Calculated properties

PBEsol+D3 run on LiClF [I4/mmm, No. 139] finished: conventional cell volume = 171.5 Å³, number of atoms in the cell = 12